DFT results

r²SCAN gives Sr2UNpN6 in No. 12 a ΔE_hull of 77 meV/atom, a cohesion energy of 5.39 eV per atom, a D(EF) of 0.47 per eV per atom, an unenhanced Sommerfeld coefficient γ of 11.0 mJ/(mol K²), a volumetric mass density of 8.12 g/cm^3 and a formation enthalpy with spin-orbit coupling of -1.239 eV per atom.